Computed values

Q: What does HSE give for GdNi2O4 (gadolinium nickel oxide) (space group C2/c, No. 15)?
A: The calculated direct band gap is 2.36 eV.

Task: estimate the r²SCAN result for NaPaP2 (sodium protactinium phosphide) (space group R-3m, No. 166).
Answer: average volume per atom 24.3 Å^3/atom

Task: estimate the DD-RSH-CAM result for Bi on Ba's site in Ba2BiSbO6 (space group R-3) (remark: further charges may be stable).
Answer: E(+1/0) - E_VBM 2.65 eV and donor ionization energy (+1/0) 0.89 eV

Q: What does r²SCAN give for Sr2Co2ScN3 (strontium cobalt scandium nitride) (space group P2/m, No. 10)?
A: The calculated bandgap is 0.00 eV.

Task: estimate the HSE result for BaGeAs2O8 (space group C2/m, No. 12) (+0.5% (001) biaxial strain).
Answer: calculated bandgap 5.07 eV

Task: estimate the r2SCAN with HSE06 band edges result for an Al-on-Ga antisite in GaAl2As3 (gallium aluminum arsenide) (space group Cc, No. 9) (under the most favorable growth conditions for the defect).
Answer: E_f(q = 0, E_F = E_VBM) 0.00 eV

Task: estimate the r2SCAN + SOC result for electron carriers in Ba2V2O7 (barium vanadium oxide) (space group P-1, No. 2) (remark: The electrons are so heavy that they may hop rather than move in bands, which the calculation assumes).
Answer: Seebeck coefficient (1e+18 cm⁻³ doping, 300 K) -733 μV/K, Seebeck coefficient (1e+19 cm⁻³ doping, 300 K) -535 μV/K, Seebeck coefficient (1e+20 cm⁻³ doping, 300 K) -336 μV/K and Seebeck coefficient (1e+21 cm⁻³ doping, 300 K) -126 μV/K

Task: estimate the r²SCAN result for TiSi2 in contact with Si(001), with interfacial Ba.
Answer: interfacial energy γ 1.51 J/m2